{"formula": "NpK3S4", "sg": "P2/c", "xc": "r2SCAN+rVV10", "energy above hull [meV/atom]": 44, "cohesive energy [eV/atom]": 4.06, "density [g/cm³]": 3.58, "formation energy with spin-orbit coupling [eV/atom]": -1.572}
{"formula": "fcc Au (111) contact on tetragonal K2PtCl4 (001)", "xc": "r2SCAN+rVV10 with HSE06 band edges", "remark": "this method failed a lab check: a barrier's change between two metals on one substrate", "electron barrier [eV]": 2.57, "hole barrier [eV]": 0.502}
{"formula": "Ba2BO3I", "sg": "P-3m1", "xc": "r2SCAN", "quadrupole coupling size (O) [MHz]": 2.94, "highest NQR line (O) [MHz]": 0.782, "field gradient Vzz (I) [×10²¹ V/m²]": 3.61, "field gradient's asymmetry (I)": 0.00, "quadrupole coupling size (I) [MHz]": 60.1, "highest NQR line (I) [MHz]": 18.0}
{"formula": "Ba(IO3)2·H2O", "sg": "C2/c", "xc": "vdW-DF3-opt2", "calculated least direct gap [eV]": 3.60}
{"formula": "IrCo14La3", "sg": "P-62m", "xc": "r2SCAN", "volume [Å³ per atom]": 15.0}
{"formula": "V5Cs3O14", "sg": "P31m", "xc": "r2SCAN", "bulk over shear modulus": 1.96, "longitudinal sound speed [km/s]": 4.28, "transverse sound speed [km/s]": 2.36, "mean sound speed [km/s]": 2.63, "Debye temperature [K]": 302, "minimum lattice thermal conductivity [W/(m K)]": 0.75}
{"formula": "Sn2S3Te", "sg": "Pmc21", "case": "sheet, 2 layers", "xc": "r2SCAN+D3(BJ)", "cleavage energy [J/m²]": 0.29}
{"formula": "ZrCaN2", "sg": "R-3m", "xc": "the study of doping limits (r2SCAN, against HSE06's band edges)", "p-type doping limit above the valence-band top [eV]": 0.55, "n-type doping limit below the conduction-band bottom [eV]": -1.07}